Simulation summary

Calculations on the complex formed by a nitrogen-for-oxygen substitution and a nitrogen-for-oxygen substitution in α-quartz GeO2 with PBE0 (remark: the host may rearrange around N_O–N_O(+2)) yield a pair binding energy (energy cost of separating the pair) for N_{O}^{+1} + N_{O}^{+1} → (N_{O}–N_{O})^{+2} of 3.14 eV.